First-principles data

At the r2SCAN+rVV10 level, YBiSe3 [R3m] shows a magnetic moment of 0.00 μB per formula unit.
According to PBE, Nb$_2$CrFeCo$_8$ [P6$_3$mc, no. 186] (remark: another spin order may be lower) has a magnetic moment of 14.4 μB per formula unit.